First-principles data

Task: estimate the r2SCAN+U result for Ca3V2Si3O12 in P-1.
Answer: elastic constant (C11) 257 GPa, elastic constant (C12) 102 GPa, elastic constant (C13) 112 GPa, elastic constant (C22) 259 GPa, elastic constant (C23) 107 GPa and elastic constant (C33) 248 GPa

Task: estimate the r2SCAN+U+rVV10 result for MnC4H4O4·4H2O in P-1, triclinic.
Answer: elastic constant (C44) 15.4 GPa, elastic constant (C55) 16.3 GPa, elastic constant (C66) 15.5 GPa, elastic constant (C14) -9.4 GPa, elastic constant (C15) -11.8 GPa and elastic constant (C16) 14.8 GPa

Q: What does r2SCAN+U give for Fe$_{3}$OF$_{5}$ in No. 12?
A: The elastic constant (C11) is 189 GPa, the elastic constant (C12) is 66.8 GPa, the elastic constant (C13) is 118 GPa, the elastic constant (C22) is 202 GPa, the elastic constant (C23) is 71.4 GPa and the elastic constant (C33) is 197 GPa.

Task: estimate the r2SCAN+rVV10 result for Cu(NH$_{3}$)$_{5}$F$_{2}$·NH$_{3}$ in No. 4.
Answer: elastic constant (C44) 12.6 GPa, elastic constant (C55) 8.0 GPa, elastic constant (C66) 11.1 GPa, elastic constant (C15) -4.1 GPa, elastic constant (C25) -0.6 GPa and elastic constant (C35) 7.1 GPa

Q: What does r²SCAN give for Fe3Cr12S20 in P-1?
A: The elastic constant (C24) is -5.3 GPa, the elastic constant (C25) is 3.8 GPa, the elastic constant (C26) is 12.4 GPa, the elastic constant (C34) is -1.1 GPa, the elastic constant (C35) is 4.3 GPa and the elastic constant (C36) is 1.1 GPa.

Q: What does r²SCAN give for Li$_{2}$Sr$_{8}$B$_{22}$O$_{43}$H$_{2}$ in No. 2?
A: The elastic constant (C11) is 200 GPa, the elastic constant (C12) is 37.4 GPa, the elastic constant (C13) is 45.1 GPa, the elastic constant (C22) is 153 GPa, the elastic constant (C23) is 31.0 GPa and the elastic constant (C33) is 146 GPa.

Task: estimate the r2SCAN+rVV10 result for WBa$_{2}$S$_{5}$ in No. 107.
Answer: elastic constant (C11) 67.2 GPa, elastic constant (C12) 27.5 GPa, elastic constant (C13) 28.5 GPa, elastic constant (C33) 59.8 GPa, elastic constant (C44) 24.1 GPa and elastic constant (C66) 24.2 GPa

Q: What does r2SCAN+rVV10 give for CaY2Te3 in P-3m1?
A: The elastic constant (C11) is 88.2 GPa, the elastic constant (C12) is 38.2 GPa, the elastic constant (C13) is 44.3 GPa, the elastic constant (C33) is 82.5 GPa, the elastic constant (C44) is 46.7 GPa and the elastic constant (C14) is 23.7 GPa.

Task: estimate the r²SCAN result for Ru$_{2}$La$_{3}$B$_{2}$N$_{3}$ in No. 139.
Answer: elastic constant (C11) 233 GPa, elastic constant (C12) 150 GPa, elastic constant (C13) 116 GPa, elastic constant (C33) 277 GPa, elastic constant (C44) 71.4 GPa and elastic constant (C66) 76.6 GPa

Q: What does r2SCAN+rVV10 give for silver bismuth sulphide in No. 166 (remark: elastically unstable)?
A: The elastic constant (C11) is 57.7 GPa, the elastic constant (C12) is 29.8 GPa, the elastic constant (C13) is 49.3 GPa, the elastic constant (C33) is 158 GPa, the elastic constant (C44) is -2.1 GPa and the elastic constant (C14) is 2.5 GPa.

Q: What does r2SCAN+rVV10 and r2SCAN give for InYBa$_{2}$S$_{5}$ in No. 36?
A: The elastic constant (C11) is 103 GPa, the elastic constant (C12) is 26.5 GPa, the elastic constant (C13) is 35.5 GPa, the elastic constant (C22) is 55.0 GPa, the elastic constant (C23) is 31.8 GPa and the elastic constant (C33) is 68.9 GPa.

Task: estimate the r²SCAN result for GaScS$_{2}$ in No. 194.
Answer: elastic constant (C11) 96.9 GPa, elastic constant (C12) 31.6 GPa, elastic constant (C13) 24.8 GPa, elastic constant (C33) 104 GPa and elastic constant (C44) 25.8 GPa